First-principles data

r²SCAN + spin-orbit coupling run on PtNi in Pmmm, No. 47 finished: spin magnetisation = 0.54 T [experiment: PtNi (disordered, Fm-3m): saturation moment per atom 0.25 μB (disordered, vibrating sample magnetometer)]
r²SCAN + spin-orbit coupling run on Ga2Co4Mn2C in I4/mmm, No. 139 finished: spin magnetisation = 1.15 T
r²SCAN + spin-orbit coupling run on PdCo7 in P-6m2, No. 187 finished: spin magnetisation = 1.69 T
r²SCAN + spin-orbit coupling run on Pd2Ni5 in Ibam, No. 72 finished: spin magnetisation = 0.61 T
r²SCAN + spin-orbit coupling run on VAlO3 in Pnma, No. 62 finished: spin magnetisation = 0.52 T
r²SCAN + spin-orbit coupling run on KSrVCl6 in P-31c finished: spin magnetisation = 0.09 T
r²SCAN + spin-orbit coupling run on FeNbTa in I4mm, No. 107 finished: spin magnetisation = 0.19 T
r²SCAN + spin-orbit coupling run on CuPt4Ni4 in I4/mmm, No. 139 finished: spin magnetisation = 0.48 T
r²SCAN + spin-orbit coupling run on Co2SbTe3 in Pm, No. 6 finished: spin magnetisation = 0.09 T
r²SCAN + spin-orbit coupling run on Fe4AlGe in Pmc21 finished: spin magnetisation = 1.53 T
r²SCAN + spin-orbit coupling run on PtRhFeTa in Pmmm, No. 47 finished: spin magnetisation = 0.39 T
r²SCAN + spin-orbit coupling run on GaV6Sb in Pm-3, No. 200 finished: spin magnetisation = 0.12 T
r²SCAN + spin-orbit coupling run on PtCo2 in C2/m, No. 12 finished: spin magnetisation = 1.35 T
r²SCAN + spin-orbit coupling run on VZr3F15 in R-3c, No. 167 finished: spin magnetisation = 0.10 T
r²SCAN + spin-orbit coupling run on NiCoFeV in Pmmm, No. 47 finished: spin magnetisation = 0.48 T